First-principles data

glassy 63.2SiO₂-17P₂O₅-19.9BaO (mol%) was studied in r2SCAN+rVV10 (remark: a learned potential made the glass), where its harmonic phonon specific heat at 500 K equals 0.747 kJ/(kg K) and its harmonic phonon specific heat at 600 K equals 0.793 kJ/(kg K). glassy 62HfO₂-27SiO₂-11ZrO₂ (mol%) was studied in r2SCAN+rVV10 (remark: a learned potential made the glass), where its harmonic phonon specific heat at 500 K equals 0.403 kJ/(kg K) and its harmonic phonon specific heat at 600 K equals 0.419 kJ/(kg K).